Li2WO4 (R-3) was studied in r2SCAN, where its strongest infrared line equals 834 cm-1, its strongest infrared line's intensity equals 1257 km/mol, its total infrared intensity equals 3566 km/mol and its highest polar longitudinal frequency equals 957 cm-1.
Sr2HfSnO6 (P21/c) was studied in r2SCAN, where its strongest infrared line equals 592 cm-1, its strongest infrared line's intensity equals 1073 km/mol, its total infrared intensity equals 8930 km/mol and its highest polar longitudinal frequency equals 727 cm-1.
AgIn3P2Se2 (P-4m2) was studied in r2SCAN+rVV10 and r2SCAN, where its strongest infrared line equals 307 cm-1, its strongest infrared line's intensity equals 982 km/mol, its total infrared intensity equals 2077 km/mol and its highest polar longitudinal frequency equals 335 cm-1.
Within r2SCAN+rVV10 and r2SCAN, CaB2N2H10 (C2) is found to have a strongest infrared line of 2374 cm-1, a strongest infrared line's intensity of 890 km/mol, a total infrared intensity of 5847 km/mol and a highest polar longitudinal frequency of 3528 cm-1.
Within r2SCAN, Pd2OCl2 (I41/amd) is found to have a strongest infrared line of 601 cm-1, a strongest infrared line's intensity of 210 km/mol, a total infrared intensity of 562 km/mol and a highest polar longitudinal frequency of 647 cm-1.
cubic PrNaTe2 (Fd-3m) was studied in r2SCAN+rVV10 and r2SCAN, where its strongest infrared line equals 126 cm-1, its strongest infrared line's intensity equals 375 km/mol, its total infrared intensity equals 899 km/mol and its highest polar longitudinal frequency equals 177 cm-1.
Within r2SCAN+rVV10 and r2SCAN, triclinic In2ZnTe3Se (P1) is found to have a strongest infrared line of 168 cm-1, a strongest infrared line's intensity of 184 km/mol, a total infrared intensity of 1054 km/mol and a highest polar longitudinal frequency of 213 cm-1.
Within r2SCAN, LaY5N6 (C2/m) is found to have a strongest infrared line of 74 cm-1, a strongest infrared line's intensity of 8022 km/mol, a total infrared intensity of 28215 km/mol and a highest polar longitudinal frequency of 540 cm-1.
tetragonal GaLa5Se8 (I-4) was studied in r2SCAN+rVV10 and r2SCAN, where its strongest infrared line equals 127 cm-1, its strongest infrared line's intensity equals 1174 km/mol, its total infrared intensity equals 4729 km/mol and its highest polar longitudinal frequency equals 208 cm-1.
LaAl(PO4)2 (P-3) was studied in r2SCAN, where its strongest infrared line equals 1081 cm-1, its strongest infrared line's intensity equals 3758 km/mol, its total infrared intensity equals 9179 km/mol and its highest polar longitudinal frequency equals 1192 cm-1.
Within r2SCAN, tetragonal Bi2NdO4Cl (P4/mmm) is found to have a strongest infrared line of 271 cm-1, a strongest infrared line's intensity of 4635 km/mol, a total infrared intensity of 7139 km/mol and a highest polar longitudinal frequency of 529 cm-1.
Within r2SCAN+rVV10 and r2SCAN, orthorhombic BiZnCa2Sb (Cmc21) is found to have a strongest infrared line of 163 cm-1, a strongest infrared line's intensity of 304 km/mol, a total infrared intensity of 1340 km/mol and a highest polar longitudinal frequency of 245 cm-1.
hexagonal lanthanum oxysulfide was studied in r2SCAN, where its strongest infrared line equals 290 cm-1, its strongest infrared line's intensity equals 1975 km/mol, its total infrared intensity equals 4183 km/mol and its highest polar longitudinal frequency equals 521 cm-1.
SiAsS (P-1) was studied in r2SCAN+rVV10 and r2SCAN, where its strongest infrared line equals 431 cm-1, its strongest infrared line's intensity equals 766 km/mol, its total infrared intensity equals 1061 km/mol and its highest polar longitudinal frequency equals 550 cm-1.
hexagonal V6Ca10O25 (P-6) was studied in r2SCAN, where its strongest infrared line equals 826 cm-1, its strongest infrared line's intensity equals 8166 km/mol, its total infrared intensity equals 28482 km/mol and its highest polar longitudinal frequency equals 934 cm-1.
Within r2SCAN, Ag2MgScF7 (Imm2) is found to have a strongest infrared line of 416 cm-1, a strongest infrared line's intensity of 684 km/mol, a total infrared intensity of 3215 km/mol and a highest polar longitudinal frequency of 605 cm-1.
Gd(SO4)F (Pnma) was studied in r2SCAN and HSE06, where its strongest infrared line equals 1000 cm-1, its strongest infrared line's intensity equals 1222 km/mol, its total infrared intensity equals 4972 km/mol and its highest polar longitudinal frequency equals 1283 cm-1.
Within r2SCAN+U and HSE06, monoclinic Ca3Cr2O8 (calcium chromate(V)) (C2) is found to have a strongest infrared line of 879 cm-1, a strongest infrared line's intensity of 1765 km/mol, a total infrared intensity of 10313 km/mol and a highest polar longitudinal frequency of 983 cm-1.
Na2AuAs (Cmcm) was studied in r2SCAN, where its strongest infrared line equals 168 cm-1, its strongest infrared line's intensity equals 190 km/mol, its total infrared intensity equals 720 km/mol and its highest polar longitudinal frequency equals 247 cm-1.
Within r2SCAN, Ag3Ge5P6 (I-43m) is found to have a strongest infrared line of 360 cm-1, a strongest infrared line's intensity of 1174 km/mol, a total infrared intensity of 2117 km/mol and a highest polar longitudinal frequency of 389 cm-1.
Within r2SCAN, Cs2MgFe(CN)6 (Fm-3m) is found to have a strongest infrared line of 2127 cm-1, a strongest infrared line's intensity of 4272 km/mol, a total infrared intensity of 6274 km/mol and a highest polar longitudinal frequency of 2149 cm-1.
triclinic US2O9 (P-1) was studied in r2SCAN, where its strongest infrared line equals 1188 cm-1, its strongest infrared line's intensity equals 2557 km/mol, its total infrared intensity equals 9005 km/mol and its highest polar longitudinal frequency equals 1407 cm-1.
Within r2SCAN, rhombohedral BiYBa2O6 (R-3) is found to have a strongest infrared line of 552 cm-1, a strongest infrared line's intensity of 2189 km/mol, a total infrared intensity of 8434 km/mol and a highest polar longitudinal frequency of 652 cm-1.
Within r2SCAN+rVV10 and HSE06, half-Heusler BiPdCe is found to have a strongest infrared line of 133 cm-1, a strongest infrared line's intensity of 196 km/mol, a total infrared intensity of 196 km/mol and a highest polar longitudinal frequency of 142 cm-1.